DFT results

Formula & Space group & Functional & Result \\
\hline
wurtzite GaSb & P63mc & DFT-PBEsol & conventional cell volume (Z = 2) 114.2 Å³ \\
orthorhombic Ba2SiO4 & #62 & DFT-HSE06 & conventional cell volume 448.6 Å³; number of formula units Z 4 \\
Ni2WNbGe2 & #31 & DFT-r2SCAN & conventional cell volume 165.0 Å³; number of formula units Z 2; volume per atom 13.75 Å³ \\
Ga4CaO7 & #15 & DFT-PBEsol & conventional cell volume (48 atoms) 650.5 Å³ \\
SnNb3S8 & #164 & optPBE-vdW & conventional cell volume (12 atoms) 263.5 Å³ \\
Ti2Sc2LiN5 & #2 & DFT-HSE06 & conventional cell volume 202.0 Å³; number of formula units Z 2 \\
SnAsS & #2 & HSE06+D3 & conventional cell volume 168.7 Å³; number of formula units Z 2; volume per atom 28.12 Å³ \\
Ga2Sr3O6 & #139 & DFT-PBEsol & conventional cell volume 297.6 Å³; number of formula units Z 2 \\
PaBi6Sr8SbO24 & #2 & DFT-HSE06 & conventional cell volume (40 atoms) 615.2 Å³; volume per atom 15.38 Å³ \\
MoAl2La3O9 & #164 & r2SCAN+U & conventional cell volume 175.1 Å³; number of atoms in the cell 15 \\
Ni4Mn4Li3Ge4 & #215 & DFT-r2SCAN & conventional cell volume (15 atoms) 191.0 Å³ \\
Ba2MgTeO6 & Fm-3m & DFT-HSE06 & conventional cell volume 536.0 Å³; number of formula units Z 4; volume per atom 13.40 Å³ \\
AlSc2N3 & #139 & DFT-PBEsol & conventional cell volume (Z = 2) 124.6 Å³ \\
HfZr2SSe5 & P3m1 & rVV10 & conventional cell volume (Z = 1) 228.8 Å³ \\
AgTeSe & #1 & r2SCAN+rVV10 & conventional cell volume 179.5 Å³; number of formula units Z 2 \\
Ca3Mg2Cu2P4 & P-3m1 & DFT-r2SCAN & conventional cell volume 216.3 Å³; number of atoms in the cell 11; volume per atom 19.66 Å³ \\